Simulation summary

Q: What does r²SCAN+rVV10 give for tetragonal Rb2MgSnTe4 in I-42m?
A: The electron band mass is 0.44 m₀.

Q: What does BLYP+D3(BJ) give for tetragonal K2ZnCdF6 in P4/mmm ((1,1) superlattice)?
A: The electron band mass is 0.46 m₀.

Q: What does r²SCAN+rVV10 give for tetragonal Rb3Pb2Br2Cl5 in I4/mmm?
A: The electron band mass is 0.41 m₀.

Task: estimate the DFT-r2SCAN result for tetragonal Na2ZnSiTe4 in I-4.
Answer: electron band mass 1.32 m₀

Task: estimate the DFT-r2SCAN result for Pb(OH)2 in Cm.
Answer: electron band mass 0.49 m₀

Q: What does DFT-r2SCAN give for tetragonal Hg2Zn5Se7 in I-4m2?
A: The electron band mass is 0.08 m₀.

Task: estimate the DFT-PBEsol result for tetragonal Cs2SnCl2At2 in I4/mmm (under 0.5 GPa).
Answer: electron band mass 0.24 m₀

Task: estimate the DFT-r2SCAN result for monoclinic K2Na2Sm4Nb2O13 in C2/c.
Answer: electron band mass 21.00 m₀

Task: estimate the DFT-PBEsol result for hexagonal MgCdZnSe3 in P6_3mc (under 3 GPa).
Answer: electron band mass 0.11 m₀

Task: estimate the DFT-r2SCAN result for rhombohedral KYO2 in R-3m.
Answer: electron band mass 0.70 m₀

Task: estimate the rVV10 result for C20H20S2 in P-1 (remark: doubtful: two programs disagree under rVV10).
Answer: electron band mass 2.48 m₀

Task: estimate the DFT-PBEsol result for chalcopyrite MgGeAs2.
Answer: electron band mass 0.07 m₀